DFT results

* Cd5ZnO6 (P2/m, No. 10): r²SCAN unit cell volume 151.4 Å³, number of formula units Z 1
* VPbO2 (R-3m, No. 166): GGA-PBEsol unit cell volume (hexagonal axes) 170.7 Å³, number of formula units Z 3, volume per atom 14.23 Å³
* columbite-type CdV2O6: r²SCAN conventional cell volume 398.5 Å³, number of atoms in the cell 36
* BaLuCuNiO5 (P4mm, No. 99): r²SCAN cell volume V 107.8 Å³, number of atoms in the cell 9, volume per atom 11.97 Å³
* ThHf7O16 (Fm-3m, No. 225): r2SCAN0 cell volume (96 atoms) 1068 Å³
* Ti5ON4 (Immm, No. 71): r²SCAN unit cell volume (Z = 2) 190.6 Å³
* InGaAl2N4 (P-42m, No. 111): r²SCAN unit-cell volume 94.69 Å³, number of formula units Z 1, volume per atom 11.84 Å³
* Ir6Zn5Ga (Immm, No. 71): r²SCAN volume of the conventional unit cell 325.7 Å³, number of atoms in the cell 24